{"formula": "Po2 Ru1", "sg": "C2/m, No. 12", "xc": "r²SCAN+rVV10", "calculated band gap Eg [eV]": 0.00}